DFT results

[r2SCAN] Nb₂VC₂ (space group C2/m): ε2^inter(3 eV) = 17, ε2^inter(5 eV) = 12